At the r²SCAN+rVV10 level, amorphous Ge50Si50 oxide (remark: a learned potential made the glass) shows a mean Born charge (Ge) of 3.23 e, a mean Born charge (O) of -1.62 e and a mean Born charge (Si) of 3.27 e.
At the r²SCAN+rVV10 level, amorphous Ge8P7Se54S31 (remark: a learned potential made the glass) shows a mean Born charge (Ge) of 2.37 e, a mean Born charge (P) of 2.03 e, a mean Born charge (S) of -0.73 e and a mean Born charge (Se) of -0.22 e.
At the r²SCAN+rVV10 level, a-SiO₂-CaO-P₂O₅-Al₂O₃ (20.3 mol% CaO, 9.6 mol% P₂O₅ and 3.4 mol% Al₂O₃, balance SiO₂) (remark: a learned potential made the glass) shows a mean Born charge (Al) of 2.75 e, a mean Born charge (Ca) of 2.38 e, a mean Born charge (O) of -1.64 e, a mean Born charge (P) of 3.39 e and a mean Born charge (Si) of 3.22 e.
At the r²SCAN+rVV10 level, amorphous Sb13In6Se81 (remark: a learned potential made the glass) shows a mean Born charge (In) of 2.90 e, a mean Born charge (Sb) of 2.92 e and a mean Born charge (Se) of -0.67 e.
At the r²SCAN+rVV10 level, a-Nb₂O₅-Ga₂O₃ (45 mol% Ga₂O₃, balance Nb₂O₅) (remark: a learned potential made the glass) shows a mean Born charge (Ga) of 3.25 e, a mean Born charge (Nb) of 5.49 e and a mean Born charge (O) of -2.19 e.
According to r²SCAN+rVV10, a-B₀.₂C₀.₂₇N₀.₁₈H₀.₃₅ (2.820 g/cm3) (remark: a learned potential made the glass; the glass is under strong stress) has a mean Born charge (B) of 1.75 e, a mean Born charge (C) of -0.23 e, a mean Born charge (H) of 0.15 e and a mean Born charge (N) of -1.85 e.
At the r²SCAN+rVV10 level, amorphous Hf55Si34Al11 oxide (remark: a learned potential made the glass) shows a mean Born charge (Al) of 2.91 e, a mean Born charge (Hf) of 4.71 e, a mean Born charge (O) of -2.10 e and a mean Born charge (Si) of 3.45 e.
At the r²SCAN+rVV10 level, amorphous Hf53Mg47 oxide (remark: a learned potential made the glass) shows a mean Born charge (Hf) of 4.71 e, a mean Born charge (Mg) of 2.12 e and a mean Born charge (O) of -2.28 e.
At the r²SCAN+rVV10 level, amorphous La₂O₃/SiO₂-doped HfO₂ (10.5 mol% La₂O₃ and 5.5 mol% SiO₂) (remark: a learned potential made the glass) shows a mean Born charge (Hf) of 4.92 e, a mean Born charge (La) of 4.29 e, a mean Born charge (O) of -2.47 e and a mean Born charge (Si) of 3.48 e.
According to r²SCAN+rVV10, amorphous In46Ga24Zn20Sn10 oxide (remark: a learned potential made the glass) has a mean Born charge (Ga) of 2.94 e, a mean Born charge (In) of 3.24 e, a mean Born charge (O) of -2.08 e, a mean Born charge (Sn) of 3.95 e and a mean Born charge (Zn) of 2.14 e.
According to r²SCAN+rVV10, amorphous Al74Si18B8 oxynitride with 34% N (remark: a learned potential made the glass) has a mean Born charge (Al) of 2.72 e, a mean Born charge (B) of 1.96 e, a mean Born charge (N) of -2.19 e, a mean Born charge (O) of -1.91 e and a mean Born charge (Si) of 3.07 e.
At the r²SCAN+rVV10 level, a-Hf₀.₇Al₀.₃O₁.₀₈N₀.₅₁ (remark: a learned potential made the glass) shows a mean Born charge (Al) of 2.97 e, a mean Born charge (Hf) of 4.77 e, a mean Born charge (N) of -3.04 e and a mean Born charge (O) of -2.46 e.
According to r²SCAN+rVV10, a-Al₀.₆₂La₀.₃₁Sc₀.₀₇O₁.₅ (remark: a learned potential made the glass) has a mean Born charge (Al) of 2.71 e, a mean Born charge (La) of 3.98 e, a mean Born charge (O) of -2.11 e and a mean Born charge (Sc) of 3.49 e.
At the r²SCAN+rVV10 level, a-Ge₅₀Se₂₇Te₂₃ (remark: a learned potential made the glass) shows a mean Born charge (Ge) of 2.01 e, a mean Born charge (Se) of -2.21 e and a mean Born charge (Te) of -1.78 e.
At the r²SCAN+rVV10 level, a-SnO₂-ZnO-Ga₂O₃ (43.3 mol% ZnO and 11.1 mol% Ga₂O₃, balance SnO₂) (remark: a learned potential made the glass) shows a mean Born charge (Ga) of 3.01 e, a mean Born charge (O) of -2.05 e, a mean Born charge (Sn) of 4.00 e and a mean Born charge (Zn) of 2.18 e.
According to r²SCAN+rVV10, a-Ta₂O₅-BaO-La₂O₃-SiO₂ (30.8 mol% BaO, 15.4 mol% SiO₂ and 7.7 mol% La₂O₃, balance Ta₂O₅) (remark: a learned potential made the glass) has a mean Born charge (Ba) of 2.89 e, a mean Born charge (La) of 4.32 e, a mean Born charge (O) of -2.26 e, a mean Born charge (Si) of 3.53 e and a mean Born charge (Ta) of 5.46 e.
At the r²SCAN+rVV10 level, a-B₆₁C₂₁N₁₈ (2.033 g/cm3) (remark: a learned potential made the glass) shows a mean Born charge (B) of 1.26 e, a mean Born charge (C) of -1.65 e and a mean Born charge (N) of -2.33 e.
At the r²SCAN+rVV10 level, a-HfO₂-Ta₂O₅-ZrO₂ (14.3 mol% Ta₂O₅ and 11.4 mol% ZrO₂, balance HfO₂) (remark: a learned potential made the glass) shows a mean Born charge (Hf) of 5.09 e, a mean Born charge (O) of -2.50 e, a mean Born charge (Ta) of 5.91 e and a mean Born charge (Zr) of 5.20 e.
At the r²SCAN+rVV10 level, amorphous As44Ga20Se36 (remark: a learned potential made the glass) shows a mean Born charge (As) of 0.30 e, a mean Born charge (Ga) of 2.48 e and a mean Born charge (Se) of -1.76 e.
At the r²SCAN+rVV10 level, a-SiO₂-BaO (36 mol% BaO, balance SiO₂) (remark: a learned potential made the glass) shows a mean Born charge (Ba) of 2.61 e, a mean Born charge (O) of -1.79 e and a mean Born charge (Si) of 3.10 e.
According to r²SCAN+rVV10, amorphous Ge14As8Se78 (remark: a learned potential made the glass) has a mean Born charge (As) of 1.60 e, a mean Born charge (Ge) of 2.29 e and a mean Born charge (Se) of -0.58 e.
According to r²SCAN+rVV10, amorphous As30Sb24Te26Se20 (remark: a learned potential made the glass) has a mean Born charge (As) of 0.40 e, a mean Born charge (Sb) of 3.13 e, a mean Born charge (Se) of -2.25 e and a mean Born charge (Te) of -1.49 e.
According to r²SCAN+rVV10, a-CaO-B₂O₃-SiO₂ (30.7 mol% SiO₂ and 22.7 mol% B₂O₃, balance CaO) (remark: a learned potential made the glass) has a mean Born charge (B) of 2.13 e, a mean Born charge (Ca) of 2.36 e, a mean Born charge (O) of -1.71 e and a mean Born charge (Si) of 3.11 e.
At the r²SCAN+rVV10 level, a-Se₄₁Ge₃₂Sb₂₇ (remark: a learned potential made the glass) shows a mean Born charge (Ge) of 1.85 e, a mean Born charge (Sb) of 1.12 e and a mean Born charge (Se) of -2.16 e.